Cs₂KAs (P6₃/mmc, hexagonal)
functional: self-consistent phonons (a learned potential corrected by r2SCAN+rVV10, on DFT's structure as the potential relaxed it when warm)
minimum T with no imaginary phonon modes (SCPH + r²SCAN-corrected MLIP): 0.0 K
SCPH static frequency of the lowest cell-doubling phonon at 600 K with an r2SCAN-corrected MLIP: 18 cm⁻¹
static SCPH frequency of the lowest zone-center optical mode at 600 K using an r2SCAN-corrected MLIP: 35 cm⁻¹
lowest static mode wavenumber in the superlattice at 600 K from SCPH using an r2SCAN-corrected machine-learned force field: 17 cm⁻¹
vibrational entropy at 600 K from SCPH with an r2SCAN-corrected machine-learning potential: 287.6 J/(mol K)
vibrational free energy F_vib at T = 600 K (SCPH, r²SCAN-corrected ML potential): -290.9 meV per atom

scandium sesquitelluride (Sc₂Te₃) (Fddd, orthorhombic)
functional: self-consistent phonons (a learned potential corrected by r2SCAN+rVV10, on DFT's structure as the potential relaxed it when warm)
minimum T with no imaginary phonon modes (SCPH + r²SCAN-corrected MLIP): 0.0 K
SCPH static frequency of the lowest cell-doubling phonon at 600 K with an r2SCAN-corrected MLIP: 26 cm⁻¹
static SCPH frequency of the lowest zone-center optical mode at 600 K using an r2SCAN-corrected MLIP: 45 cm⁻¹
lowest static mode wavenumber in the superlattice at 600 K from SCPH using an r2SCAN-corrected machine-learned force field: 26 cm⁻¹
vibrational entropy at 600 K from SCPH with an r2SCAN-corrected machine-learning potential: 281.5 J/(mol K)
vibrational free energy F_vib at T = 600 K (SCPH, r²SCAN-corrected ML potential): -193.4 meV per atom

lutetium sesquitelluride (Lu₂Te₃) (Fddd, orthorhombic)
functional: self-consistent phonons (a learned potential corrected by r2SCAN+rVV10, on DFT's structure as the potential relaxed it when warm)
minimum T with no imaginary phonon modes (SCPH + r²SCAN-corrected MLIP): 0.0 K
SCPH static frequency of the lowest cell-doubling phonon at 600 K with an r2SCAN-corrected MLIP: 21 cm⁻¹
static SCPH frequency of the lowest zone-center optical mode at 600 K using an r2SCAN-corrected MLIP: 33 cm⁻¹
lowest static mode wavenumber in the superlattice at 600 K from SCPH using an r2SCAN-corrected machine-learned force field: 21 cm⁻¹
vibrational entropy at 600 K from SCPH with an r2SCAN-corrected machine-learning potential: 313.0 J/(mol K)
vibrational free energy F_vib at T = 600 K (SCPH, r²SCAN-corrected ML potential): -233.1 meV per atom

ZrSnS₃ (Pnma, orthorhombic)
functional: self-consistent phonons (a learned potential corrected by r2SCAN+rVV10, on DFT's structure as the potential relaxed it when warm)
minimum T with no imaginary phonon modes (SCPH + r²SCAN-corrected MLIP): 0.0 K
SCPH static frequency of the lowest cell-doubling phonon at 300 K with an r2SCAN-corrected MLIP: 22 cm⁻¹
static SCPH frequency of the lowest zone-center optical mode at 300 K using an r2SCAN-corrected MLIP: 32 cm⁻¹
lowest static mode wavenumber in the superlattice at 300 K from SCPH using an r2SCAN-corrected machine-learned force field: 22 cm⁻¹
vibrational entropy at 300 K from SCPH with an r2SCAN-corrected machine-learning potential: 162.0 J/(mol K)
vibrational free energy F_vib at T = 300 K (SCPH, r²SCAN-corrected ML potential): -16.8 meV per atom

Y₆WO₁₂ (R-3, rhombohedral)
functional: self-consistent phonons (a learned potential corrected by r2SCAN, on DFT's structure as the potential relaxed it when warm)
minimum T with no imaginary phonon modes (SCPH + r²SCAN-corrected MLIP): 0.0 K
SCPH static frequency of the lowest cell-doubling phonon at 300 K with an r2SCAN-corrected MLIP: 73 cm⁻¹
static SCPH frequency of the lowest zone-center optical mode at 300 K using an r2SCAN-corrected MLIP: 113 cm⁻¹
lowest static mode wavenumber in the superlattice at 300 K from SCPH using an r2SCAN-corrected machine-learned force field: 66 cm⁻¹
vibrational entropy at 300 K from SCPH with an r2SCAN-corrected machine-learning potential: 378 J/(mol K)
vibrational free energy F_vib at T = 300 K (SCPH, r²SCAN-corrected ML potential): 35.1 meV per atom
observed: standard entropy 383 J/(mol K)